orthorhombic BaPbAl4Se4Te4 (#21) by SCAN -> conventional cell volume 874.6 Å³, number of atoms in the cell 28, volume per atom 31.23 Å³